Calculated properties

crystal & space group & theory & net spin moment [Bohr magnetons per atom] \\
\hline
VMg$_{2}$Lu$_{3}$S$_{8}$ & R$\bar{3}$m & DFT (r2SCAN) & 0.00 \\
InZn$_{2}$PN$_{4}$ & Pc & DFT (r2SCAN) & 0.00 \\
Pt$_{2}$Co$_{5}$ & C2/m & DFT (r2SCAN) & 1.47 \\
Co$_{5}$Y$_{2}$Sb$_{2}$ & P4/mmm & DFT (r2SCAN) & 0.67 \\